magnesium gold antimonide (MgAuSb) (F-43m, no. 216) (ε_biax = +2% in the (001) plane) was studied in HSE06, where its mean atomic volume equals 22.9 A^3/atom. Within r²SCAN, LaMgB3O7 (Cmme, no. 67) (for T = 600 K) is found to have a wavenumber below which vibrational modes carry 50% of the heat current of 143 cm⁻¹ and a wavenumber below which vibrational modes carry 90% of the heat current of 681 cm⁻¹. cesium silver mercury chloride (Cs3Ag2HgCl9) (P-3m1, no. 164) was studied in HSE06, where its theoretical E_g (with SOC) equals 0.00 eV. magnesium platinum boride (Mg2Pt4B) (Cmmm, no. 65) (ε_biax = -3% in the (001) plane) was studied in r²SCAN, where its distance from Pt to its farthest first-shell neighbor equals 2.151 Å and its ε_⊥ (normal to the (001) plane) equals 2.214 %. Within r²SCAN, Heusler Co2FeSi is found to have a R at λ = 450 nm of 60 %, a R at λ = 550 nm of 62 %, a R at λ = 633 nm of 51 % and a R at λ = 650 nm of 48 %. Within r²SCAN with HSE06 band edges, hexagonal Li2O2 (P63/mmc) (remark: only lower bounds) is found to have a p-type limit of E_F − E_V of -0.69 eV and an n-type doping limit (E_CBM − E_F) of 2.21 eV. Li2Sc2MgTi2B12 (R3m, no. 160) was studied in isotropic Eliashberg theory in r²SCAN, where its T_c obtained from the isotropic Eliashberg equations with the r²SCAN functional equals 0.4 K. Within r²SCAN+rVV10, fcc Cu(111)/orthorhombic NiSi(011) is found to have a separation work of 3.02 J m-2, a minimum distance across the interface d_min of 2.20 Å and a ΔΦ (Cu relative to NiSi) of 0.174 eV. Within G0W0 from r²SCAN, sodium thallium fluoride (Na5TlF8) (Immm, no. 71) is found to have a theoretical QP gap at the G0W0 level of 7.82 eV. (NH4)2NaRh(NO2)6 (Fm-3) was studied in r²SCAN, where its density ρ equals 2.51 g/cc. Within r²SCAN, intermetallic Ba2PdAu3Sn4 (P-4m2, no. 115) is found to have an electronic DOS at the Fermi energy of 0.47 per eV per atom. delafossite CuInO2 (R-3m) was studied in r²SCAN, where its electron DOS effective mass equals 0.51 m₀, its effective density of states for electrons at T = 300 K equals 9.1e+18 cm⁻³, its energy separation to the next conduction band equals 3.65 eV, its m_h* equals 2.7 m₀, its m_h* (DOS) equals 13 m₀ and its VB effective density of states at 300 K equals 1.2e+21 cm⁻³. Within r²SCAN, intermetallic NiPdCu4 (P4/mmm, no. 123) is found to have a modulus of rigidity of 42.3 GPa, a modulus of elasticity in tension of 118 GPa, a transverse contraction ratio of 0.39, a density ρ of 9.79 g/cc, a bulk modulus under hydrostatic loading of 177 GPa and a universal anisotropy index A^U of 27. Within r²SCAN, intermetallic V3MoRh6 (P21/m, no. 11) is found to have an average QTAIM charge of V of 1.14 e, an average QTAIM charge of Mo of 0.59 e and an average QTAIM charge of Rh of -0.67 e. Within r²SCAN+rVV10, rhombohedral Y2C(0001)/skutterudite IrSb3(110) is found to have a minimum distance across the interface d_min of 2.65 Å. Within HSE06, Ho_Cd in ordered CdTe0.25Se0.75 (P-43m, no. 215) (remark: further charges may be stable; 4f levels left out) is found to have a (0/+1) level relative to the valence band maximum of 1.41 eV and a (0/+1) level's depth below the conduction band minimum of 0.01 eV. Within r²SCAN+U, MnCr(PO4)2 (P21/m) is found to have a second-order elastic constant C46 of 18.4 GPa. YCuZnAsP (P3m1, no. 156) (temperature: 900, bands: hse06, carriers: electrons, doping: 19) was studied in strained cells' stresses (r²SCAN), where its AMSET input longitudinal modulus equals 151 GPa. Within HSE03, ZrTaSi (I4/mmm) is found to have an average DOS within approximately ±0.2 eV of the Fermi level of 0.408 states/eV per atom. Within HSE06, intermetallic Nb4Au (I4/m, no. 87) is found to have a theoretical energy gap of 0.00 eV. Within r²SCAN + spin-orbit coupling, lithium scandium hafnium sulfide (LiScHfS4) (Imma, no. 74) is found to have an energy separation between the VBM and the split-off band of 0.12 eV, a spin splitting of the valence band of 0.00 meV, a valence-band spin-splitting strength α_v of 0.00 eV Å, a spin splitting of the conduction band of 0.00 meV and a conduction-band spin-splitting constant α of 0.00 eV Å. Within HSE06, Fr4TlBr5 (I4) is found to have a theoretical energy gap of 4.74 eV. Within r²SCAN+rVV10, RbSbCl4 (P21/c, no. 14) is found to have an electric field gradient V_zz at Rb of 1.92 ×10²¹ V/m², an asymmetry parameter of the electric field gradient at Rb of 0.25, an abs(C_Q) for Rb of 6.21 MHz, a highest ν_NQR(Rb) of 3.14 MHz, an electric field gradient V_zz at Sb of -20.9 ×10²¹ V/m² and an asymmetry parameter of the electric field gradient at Sb of 0.19. Within r²SCAN, ordered CdS0.8Te0.2 (P3m1, no. 156) (remark: doubtful: two programs disagree under PBEsol) is found to have an average nearest-neighbor distance of 2.573 Å and a c-axis length of 34.66 Å. Within r²SCAN, ordered Ge0.25Si0.75 (P-4m2, no. 115) is found to have a theoretical energy gap of 0.55 eV. Within r²SCAN+rVV10, I-Cu2MoS4 (for T = 300 K) is found to have a cubic anharmonic force as a percentage of the harmonic force at classical thermal displacements of 17, a percent of heat-carrying phonon scattering due to four-phonon processes of 10 and a percentage contribution of tunneling to thermal conductivity of 2. tungsten titanium silicide (WTi2Si3) (Amm2, no. 38) was studied in TASK, where its average DOS within approximately ±0.2 eV of the Fermi level equals 0.380 states/eV per atom. Within r²SCAN, NaAlSi2O6 jadeite (for T = 600 K) is found to have a heat-carrier mean free path (median) of 10 nm, a median speed of heat-carrying phonons of 4.4 km/s and a median relaxation time of heat-carrying phonons of 2.4 ps. Within r²SCAN, Nb5Ru6Pt (Immm) (remark: metallic, and in good metals electrons carry most of the heat) is found to have a bulk-to-shear modulus ratio of 3.06, a longitudinal sound velocity of 5.71 km/s, a sound velocity v_T (shear mode) of 2.72 km/s, a mean sound speed of 3.06 km/s, a Debye temp. of 365 K and a κ_L,min of 0.99 W/m·K. Sr4Si2O7F2 (P21/c, no. 14) was studied in r²SCAN, where its occupation n_3p per Si atom equals 0.9, its occupied Si 3p band centre relative to the VBM equals -3.18 eV, its occupation n_2p per O atom equals 5.2, its occupied O 2p band centre relative to the VBM equals -1.72 eV, its occupation n_2p per F atom equals 5.8 and its occupied F 2p band centre relative to the VBM equals -3.28 eV. intermetallic Ir2Rh (Immm, no. 71) was studied in LDA (VWN), where its average DOS within approximately ±0.2 eV of the Fermi level equals 0.986 states/eV per atom and its mean magnitude of the group velocity on the Fermi surface equals 5.551 10⁵ m/s. Within HSE06, the (010) surface of scandium nickel arsenide (Sc2NiAs) (Amm2, no. 38) (t_film = 9.1 Å) is found to have an average DOS within approximately ±0.2 eV of the Fermi level of 0.405 states/eV per atom.